triclinic AgAuBr2F3 (No. 2)
functional: r2SCAN
ΔE_hull: 50 meV atom⁻¹
E_coh per atom: 2.50 eV per atom
crystallographic density D_x: 5.74 g cm⁻³
SOC-corrected formation energy: -0.860 eV per atom